First-principles data

At the PBEsol level, Ga₃Al₂P₂Sb₃ (R3m) shows a unit cell volume (hexagonal axes) of 755.9 Å³ and a number of formula units Z of 3. At the vdW-DF-C09 level, Ag₉Au₅ (P3m1) shows a unit cell volume (14 atoms) of 238.7 Å³ and a volume per atom of 17.05 Å³. At the r2SCAN level, Rb8Al8O15(O2) (P1) shows a unit cell volume of 510.2 Å³, a number of atoms in the cell of 33 and a volume per atom of 15.46 Å³. According to MACE-MPA-0 (machine-learned potential), Hf₅Mn₄Co (P4/mmm) has a unit cell volume (Z = 1) of 157.9 Å³ and a volume per atom of 15.79 Å³. According to r2SCAN+rVV10, SnSi3 (P-6m2) has a unit cell volume of 186.1 Å³ and a number of formula units Z of 2. According to PBE, In₂GaAl₃N₆ (P31c) has a unit cell volume (Z = 2) of 301.0 Å³. According to PBEsol, Zr₆RhSn (Pm-3) has a unit cell volume of 162.4 Å³ and a number of atoms in the cell of 8. At the r2SCAN+rVV10 level, Rb2K2PtSe5 (Pmma) shows a unit cell volume (Z = 2) of 576.0 Å³ and a volume per atom of 28.80 Å³. At the SevenNet-l3i5 (machine-learned potential) level, Mg2HgZn3Te6 (P3m1) shows a unit cell volume (12 atoms) of 389.1 Å³. According to r2SCANh, SrIn₂O₄ (Pnma) has a unit cell volume of 368.8 Å³ and a number of atoms in the cell of 28. According to PET-MAD-S 1.6 (machine-learned potential), MoZr₂N (Immm) has a unit cell volume of 131.4 Å³ and a number of formula units Z of 2. According to PBE, AuI (P4₂/ncm) has a unit cell volume of 312.6 Å³ and a number of formula units Z of 4. According to r2SCAN, trigonal Te (P3₁21) has a unit cell volume of 108.0 Å³, a number of atoms in the cell of 3 and a volume per atom of 36.02 Å³. At the r2SCAN level, MnCu₂Al₃ (Cmmm) shows a unit cell volume (Z = 2) of 156.9 Å³ and a volume per atom of 13.07 Å³. At the PBEsol level, Ti2As (I4/mmm) shows a unit cell volume of 186.1 Å³ and a number of formula units Z of 4. According to PBEsol, HgZn3S2Te2 (R3m) has a unit cell volume (hexagonal axes, 24 atoms) of 596.2 Å³. At the r2SCANh level, CdInAsS (R3m) shows a unit cell volume (hexagonal axes, Z = 3) of 322.3 Å³ and a volume per atom of 26.86 Å³. According to SevenNet-0 (machine-learned potential), InGa₃Al₂N₆ (Cm) has a unit cell volume (24 atoms) of 288.5 Å³. At the PBEsol level, TiFe₂Ga (P4/mmm) shows a unit cell volume (4 atoms) of 47.86 Å³. According to PBEsol, Sc₂InAl₃Mg₃O₁₂ (Cm) has a unit cell volume of 458.7 Å³, a number of atoms in the cell of 42 and a volume per atom of 10.92 Å³. According to r2SCAN, Mg₂Pd₅Sn (Pbam) has a unit cell volume (16 atoms) of 253.0 Å³. According to r2SCAN+rVV10, Rb₂HgUCl₆ (P2₁/m) has a unit cell volume (Z = 2) of 677.2 Å³. At the r2SCAN level, BaZn2As2 (P-3m1) shows a unit cell volume (Z = 1) of 120.6 Å³. At the r2SCAN+rVV10 level, ZrWSe4 (P2/m) shows a unit cell volume (6 atoms) of 135.5 Å³. At the PBEsol level, Sc₂Al₅InO₁₂ (R3) shows a unit cell volume (hexagonal axes, 60 atoms) of 578.9 Å³ and a volume per atom of 9.649 Å³. At the HSE06 level, Mg₂Pb₃S₃Se₂ (R-3m) shows a unit cell volume (hexagonal axes) of 720.8 Å³ and a number of formula units Z of 3. At the r2SCAN level, Mn2Al2Ge (P4/nmm) shows a unit cell volume (Z = 2) of 147.4 Å³. According to r2SCAN, Ag3SnF8 (C222) has a unit cell volume of 429.8 Å³ and a number of atoms in the cell of 24. According to r2SCAN+rVV10, BaTlBi (F-43m) has a unit cell volume (12 atoms) of 503.2 Å³. According to PBEsol, SnSiO4 (Cmmm) has a unit cell volume of 119.4 Å³, a number of atoms in the cell of 12 and a volume per atom of 9.952 Å³. At the r2SCAN+rVV10 level, LuPoBr (Pmmn) shows a unit cell volume of 205.9 Å³, a number of formula units Z of 2 and a volume per atom of 34.31 Å³. According to EAM (force field), Cu₃Au₅ (I4/mmm) has a unit cell volume (Z = 2) of 234.1 Å³ and a volume per atom of 14.63 Å³.